DFT results

| Formula | Symmetry | Method | Result |
|---|---|---|---|
| PbTiF<sub>6</sub> | R-3m, rhombohedral | r²SCAN | unit cell volume (hexagonal axes, 24 atoms) 317.5 Å³ |
| C<sub>10</sub>H<sub>12</sub>Sb<sub>2</sub>O<sub>4</sub> | P-1, triclinic | r2SCAN+D3(BJ) | unit cell volume 327.9 Å³; number of atoms in the cell 28 |
| NaScIn<sub>2</sub>Cl<sub>6</sub> | R3, rhombohedral | r2SCAN+SOC | unit cell volume (hexagonal axes, Z = 3) 821.9 Å³; volume per atom 27.40 Å³ |
| Mg<sub>2</sub>HgO<sub>3</sub> | C2/c, monoclinic | GGA-PBEsol | unit cell volume (24 atoms) 268.1 Å³ |
| GeZn<sub>2</sub>O<sub>3</sub> | P6<sub>3</sub>mc, hexagonal | GGA-PBE | unit cell volume 166.0 Å³; number of atoms in the cell 12 |
| ThSnS | P4/nmm, tetragonal | r2SCAN+rVV10 | unit cell volume (Z = 2) 147.8 Å³ |
| Cd<sub>8</sub>Cu | C2/m, monoclinic | GGA-PBEsol | unit cell volume (Z = 2) 362.5 Å³ |
| hcp Ir | - | GGA-PBEsol | unit cell volume (2 atoms) 28.22 Å³; volume per atom 14.11 Å³ |
| C8H8O2Te2 | P-1 | r2SCAN+D3(BJ)-ATM | unit cell volume (20 atoms) 233.9 Å³ |
| InGa<sub>3</sub>As<sub>4</sub> | P-43m, cubic | PET-OMAD-S (machine-learned potential) | unit cell volume 192.5 Å³; number of formula units Z 1 |
| Li<sub>8</sub>WO<sub>6</sub> | R-3, rhombohedral | LDA | unit cell volume (hexagonal axes, Z = 3) 372.0 Å³ |
| NpS | Fm-3m | GGA-PBEsol | unit cell volume (Z = 4) 159.0 Å³ |
| CoNiIn<sub>2</sub> | P4/mmm, tetragonal | PET-OMat-S (machine-learned potential) | unit cell volume (4 atoms) 61.90 Å³ |
| Sn<sub>3</sub>Ge<sub>2</sub>Si<sub>3</sub> | P3m1, trigonal | MACE-MPA-0 (machine-learned potential) | unit cell volume 210.6 Å³; number of formula units Z 1; volume per atom 26.33 Å³ |
| LaHg<sub>3</sub> | Pm-3m, cubic | PET-OMAD-S (machine-learned potential) | unit cell volume (Z = 1) 102.2 Å³ |
| Li<sub>3</sub>Pd | I4/mmm, tetragonal | PW91 | unit cell volume 119.0 Å³; number of formula units Z 2 |
| HfSnO4 | P2/c | r²SCAN | unit cell volume 145.1 Å³; number of formula units Z 2 |
| NaCrO(AsO4) | C2/c | r²SCAN | unit cell volume (Z = 4) 362.6 Å³ |
| Hf<sub>2</sub>TaN<sub>3</sub> | C2/m, monoclinic | PET-OMAD-S (machine-learned potential) | unit cell volume (12 atoms) 132.4 Å³; volume per atom 11.03 Å³ |
| Cd<sub>4</sub>S<sub>3</sub>Se | Pm, monoclinic | Stillinger-Weber (force field) | unit cell volume (8 atoms) 204.2 Å³ |
| HfThCl<sub>8</sub> | I-4m2, tetragonal | CAM-B3LYP+SOC | unit cell volume (Z = 2) 516.7 Å³; volume per atom 25.84 Å³ |
| La<sub>2</sub>FeAlO<sub>6</sub> | Fm-3m, cubic | MACE-MPA-0 (machine-learned potential) | unit cell volume (40 atoms) 465.2 Å³; volume per atom 11.63 Å³ |
| CdCl<sub>2</sub> | R-3m, rhombohedral | rev-vdW-DF2 | unit cell volume (hexagonal axes, Z = 3) 225.4 Å³ |
| Sc<sub>3</sub>Co<sub>3</sub>Ga<sub>2</sub>Sn | P-62m, hexagonal | r²SCAN | unit cell volume (Z = 1) 150.7 Å³ |